Computed values

1. HfTaCN in P3m1, (11-20) surface, 4.6 Å film: DFT (r2SCAN) mean distance to the nearest neighbour 2.056 Å, distance between the film's outermost nuclei 3.046 Å, shortest distance between two atoms 1.986 Å
2. CoRh4Ni2Cu in P4mm, on the lattice of CoPt4Ni2Cu: DFT (PBEsol) mean distance to the nearest neighbour 2.595 Å, mean distance from the Rh site to its 12 nearest neighbours 2.640 Å
3. MoTa₂HfC₄(010) in #12, film thickness 7.9 Å: DFT (r2SCAN) mean distance to the nearest neighbour 2.116 Å, distance between the film's outermost nuclei 6.342 Å, shortest distance between two atoms 2.016 Å
4. NbTi₂Hf₂N₅ in #166, +2.4% biaxial strain in (0001), no Poisson relaxation: DFT (r2SCAN) mean distance to the nearest neighbour 2.213 Å, shortest distance from N to its first shell of neighbours 2.158 Å, longest distance from N to its first shell of neighbours 2.290 Å
5. Cr₃V₃Ge₂ in #25, [010]–[001] shear strain: +4.5%: DFT (r2SCAN) mean distance to the nearest neighbour 2.365 Å, shortest distance from V to its first shell of neighbours 2.304 Å, longest distance from V to its first shell of neighbours 2.896 Å
6. HgAcO₆I in #149, +3% biaxial strain in (0001), no Poisson relaxation: DFT (r2SCAN) mean distance to the nearest neighbour 2.040 Å, shortest distance from Hg to its first shell of neighbours 2.407 Å, longest distance from Hg to its first shell of neighbours 2.407 Å
7. Mg₂GeO₄ in #36, using the Mg₂SiO₄ cell parameters: DFT (r2SCAN) mean distance to the nearest neighbour 1.887 Å, mean distance from the Ge site to its 6 nearest neighbours 1.885 Å
8. YLu₅O₉ in #157, using the La₅YO₉ cell parameters: hybrid DFT (HSE06) mean distance to the nearest neighbour 2.190 Å, mean distance from the Lu site to its first shell of neighbours 2.384 Å
9. In₂Pt, (101)-oriented film, about 11 Å thick, with gallium in place of the outermost indium: DFT (PBEsol) mean distance to the nearest neighbour 2.669 Å, height between the outermost atoms 8.614 Å, distance from a replaced site to the nearest atom of the rest of the film 2.524 Å
10. Sn₂BaO₃ in #15, [001]–[010] shear strain: +2.25%: DFT (r2SCAN) mean distance to the nearest neighbour 2.160 Å, shortest distance from Ba to its first shell of neighbours 2.623 Å, longest distance from Ba to its first shell of neighbours 2.717 Å
11. Zr2VSi2 in P4/mbm, on the lattice of Nb2VSi2: DFT (r2SCAN) mean distance to the nearest neighbour 2.459 Å, mean distance from the Zr site to its 6 nearest neighbours 2.622 Å
12. AuZr in #123, using the TiAu cell parameters: DFT (r2SCAN) mean distance to the nearest neighbour 2.864 Å, mean distance from the Zr site to its 12 nearest neighbours 2.865 Å
13. ordered AlAs₀.₂Sb₀.₈ in #160, [0001]–[112̄0] shear strain: +1.5%: hybrid DFT (HSE06) mean distance to the nearest neighbour 2.601 Å, shortest distance from As to its first shell of neighbours 2.471 Å, longest distance from As to its first shell of neighbours 2.585 Å
14. SnLaZn in #139, using the MgLaSn cell parameters: DFT (r2SCAN) mean distance to the nearest neighbour 3.150 Å, mean distance from the Zn site to its 12 nearest neighbours 3.248 Å
15. AlCdRh₄Sc₂ in #123, using the Sc₂Rh₄TlAl cell parameters: DFT (r2SCAN) mean distance to the nearest neighbour 2.710 Å, mean distance from the Cd site to its 14 nearest neighbours 2.951 Å
16. VTaGe(100) in #129, film thickness 8.9 Å: DFT (r2SCAN) mean distance to the nearest neighbour 2.556 Å, distance between the film's outermost nuclei 7.563 Å, shortest distance between two atoms 2.485 Å